[r2SCAN+U] RbSr2Cr2F11 [I4/mmm]: highest spin moment in any atom-centred sphere = 2.37 μ_B
[r2SCAN+rVV10] C6H6CoNO3P [P-1]: elastic constant C24 = -3.1 GPa, elastic constant C25 = 2.2 GPa, elastic constant C26 = -16.4 GPa, elastic constant C34 = -2.2 GPa, elastic constant C35 = 1.1 GPa, elastic constant C36 = 0.0 GPa
[r2SCAN+rVV10 with HSE06 band edges] BaTe2 [I4/mcm, #140], selenium on the tellurium site (Se(Te)): charge-state transition level (0/-) referenced to the VBM = 1.00 eV, charge-state transition level (0/-) under the CBM = 0.12 eV
[r²SCAN] TiV2AuN [P4/mmm]: ratio of absorption cross-section to particle volume for a small sphere suspended in water at wavelengths of 400 to 700 nm = 13 μm²/μm³, ratio of absorption cross-section to particle volume for a small sphere suspended in water at wavelengths of 700 to 1350 nm = 3.8 μm²/μm³
[r²SCAN] LaY2Al9 [R-3m, #166]: Fermi-level DOS projected onto La 5d orbitals (per eV per La atom) = 0.55, Fermi-level DOS projected onto La 4f orbitals (per eV per La atom) = 0.16, Fermi-level DOS projected onto Y 4d orbitals (per eV per Y atom) = 0.72, Fermi-level DOS projected onto Al 3p orbitals (per eV per Al atom) = 0.24
[r2SCAN and HSE06] LiGdO2 [Pnma, #62]: vibrational frequency with the highest IR intensity = 227 cm-1, intensity of the strongest IR band = 872 km/mol, total intensity of the IR-active modes = 2947 km/mol, max. polar LO freq. = 703 cm-1
[r²SCAN] Zn2GaPN4 [I-4, #82], (001) surface, terminated by a half-occupied layer of N, with ZnP beneath and, on the other side, terminated by a half-occupied layer of N, with ZnGa beneath: avg. surface energy γ_s = 2.97 J/m², directionally averaged mean tensile surface stress f = 1.2 N/m
[derived from G₀W₀@HSE06] Rb2Ba2OTe2 [I4/mmm, #139]: band gap increase from HSE06 to G0W0 = 1.10 eV
[r2SCAN+U] ZnNi2O4 [I41/a, #88] (remark: may be too low, without LO-TO splitting): high-frequency edge of the phonon DOS = 679 cm-1
[HSE06] KHS [Cmcm, #63], (100) surface, 9.3 Å film: calculated direct band gap = 4.191 eV
[r²SCAN] CrRu2 [Cm]: density of states at the Fermi energy = 0.82 per eV per atom
[r2SCAN+rVV10] Ag2BeCl4 [I-42m]: average volume per atom = 20.9 Å^3/atom
[r2SCAN+rVV10] F-43m CdTe(100) on P-4m2 HgCdTe2(001) [zincblende (100)] (remark: not checked against measurements): hole barrier from CdTe into HgCdTe2 = -0.23 eV, electron barrier from HgCdTe2 into CdTe = 0.65 eV
[r²SCAN] Li2ZnSnSe4 [Pc]: elastic constant C46 = -0.5 GPa
[r2SCAN+rVV10] cubic HoTl(110)/cubic CaF2(110) interface: shortest interatomic distance across the interface = 2.35 Å, interface dipole potential = 3.07 eV
[r²SCAN] Sc2FeGe2 [C2/m, #12], (100) surface, Ge-terminated, with Sc and Ge beneath: Ge surface-atom displacement along the outward normal, referenced to the slab center = -0.24 Å